Simulation summary

VCdBr4 [C2/m]; LDA; conventional cell volume 306.9 Å³; number of atoms in the cell 12; volume per atom 25.57 Å³
InGaAlN3 [P3m1]; r2SCAN; cell volume V 74.57 Å³; number of formula units Z 1; volume per atom 12.43 Å³
ZnInTlSiTe₄ [I222]; HISS; cell volume (Z = 2) 491.0 Å³
Co₂₀Mn₃B₆ [Fm-3m]; r2SCAN; unit cell volume 1139 Å³; number of formula units Z 4; volume per atom 9.820 Å³
WC-type tungsten mononitride; PBE; unit cell volume (Z = 1) 20.48 Å³; volume per atom 10.24 Å³
Hf₂NaCl₆ [P-31m]; LDA; volume of the conventional unit cell 203.3 Å³; number of atoms in the cell 9
LiH₄PCO₃ [P2₁/c]; r2SCAN+D3(BJ); unit-cell volume 385.2 Å³; number of atoms in the cell 40
KCu₄P₃O₁₂ [P-1]; r2SCAN; volume of the conventional unit cell (40 atoms) 474.8 Å³